DFT results

hexagonal Pb₂OsZr₆ (P6̄2m, No. 189) (element: Os) was studied in a learned potential, harmonic, on a structure that the potential relaxed and DFT didn't, where its first phononic band gap edge ratio from a machine-learned interatomic potential (upper/lower, 1 when there is no gap) equals 1.04, its EZP (ML potential) equals 23.8 meV atom⁻¹, its MLIP vibrational entropy S_vib at 298 K equals 359.1 J/(mol K), its average vibrational frequency of Os from a machine-learning potential equals 91 cm-1 and its MLIP-predicted per-axis RMS thermal displacement of Os atoms at 298 K equals 0.105 Å. hexagonal WAcLuO₆ (P6₃22, No. 182) was studied in PET-MAD, harmonic (on a structure that the potential relaxed and DFT didn't), where its first phononic band gap edge ratio from a machine-learned interatomic potential (upper/lower, 1 when there is no gap) equals 1.07, its EZP (ML potential) equals 60.4 meV atom⁻¹, its MLIP vibrational entropy S_vib at 298 K equals 211.5 J/(mol K) and its harmonic heat capacity at 298 K by a learned potential equals 177.3 J/(mol K). Within a learned potential, harmonic, at constant volume, on a structure that the potential relaxed and DFT didn't, Na2LiB3O6 (C2/c) (element: Li) is found to have a harmonic heat capacity at 298 K by a learned potential of 188 J/(mol K). rock-salt NbC (Fm-3m) was studied in DFT (PBEsol), where its mean linear expansion coefficient α at 300 K equals 5.381 ×10⁻⁶ K⁻¹, its Grüneisen constant γ at 300 K equals 1.867, its heat capacity Cp at 300 K equals 37.24 J/(mol K) and its 298.15 K entropy equals 34.02 J/(mol K). When NbC (Fm-3m) is measured, the linear thermal expansion coefficient is 6.9 10⁻⁶/K (fcc), the heat capacity is 37.35 J/(mol K) (NaCl type, ceramic, 293 K) and the standard entropy is 8.9 cal/(mol K) (298 K).